DFT results

Task: estimate the DFT (r2SCAN) result for Ag$_{4}$Al$_{2}$MgSr (R$\bar{3}$m).
Answer: formation energy -0.17 eV per atom

Task: estimate the r²SCAN+rVV10 result for Cs$_{2}$PaSe$_{3}$ (C2/m).
Answer: formation energy -1.62 eV per atom

Task: estimate the DFT (r2SCAN) result for SrScTiPt2 (I-4m2).
Answer: formation energy -0.93 eV per atom

Q: What does DFT (r2SCAN) give for CaO$_{8}$TiV$_{2}$ (I$\bar{4}$m2)?
A: The formation energy is -2.82 eV per atom.

Task: estimate the r²SCAN+rVV10 result for SbScZnZr$_{5}$ (C2).
Answer: formation energy -0.33 eV per atom

Task: estimate the PBEsol+D3(BJ) result for AlKSi (P$\bar{6}$m2).
Answer: formation energy 0.00 eV per atom

Task: estimate the DFT-PBEsol result for Ge$_{3}$La$_{2}$Ni (Pmm2).
Answer: formation energy -0.81 eV per atom

Task: estimate the BEEF-vdW result for HfNbRh6 (P4/mmm).
Answer: formation energy -0.65 eV per atom

Task: estimate the DFT (r2SCAN) result for TaZnSi2 (P4/mmm).
Answer: formation energy 0.15 eV per atom

Task: estimate the DFT (r2SCAN) result for AgCo$_{2}$Y$_{3}$ (P4/mmm).
Answer: formation energy -0.19 eV per atom

Q: What does DFT-PBEsol give for AgClSSr (P4/nmm)?
A: The formation energy is -1.43 eV per atom.

Task: estimate the DFT (r2SCAN) result for RbZn4As3 (P4/mmm).
Answer: formation energy -0.39 eV per atom

Q: What does DFT (r2SCAN) give for MnS$_{4}$Sc$_{3}$ (Pm$\bar{3}$m)?
A: The formation energy is -1.85 eV per atom.

Task: estimate the DFT (r2SCAN) result for Ca$_{2}$NiPd$_{3}$Sb$_{4}$ (P$\bar{4}$m2).
Answer: formation energy -0.67 eV per atom

Task: estimate the r²SCAN+rVV10 result for FrCu2IBr2 (P2_1/m).
Answer: formation energy -0.87 eV per atom

Task: estimate the DFT (r2SCAN) result for Ag$_{6}$F$_{5}$S (C2/m).
Answer: formation energy -1.00 eV per atom